DFT results

Pd2NiSn (P4/mmm, no. 123) / DFT (PBEsol) / volume of the conventional unit cell (Z = 1) 58.77 Å³ / volume per atom 14.69 Å³
CuAgIn2Te4 (Pm, no. 6) / DFT (PBEsol) / volume of the conventional unit cell 251.3 Å³ / number of formula units Z 1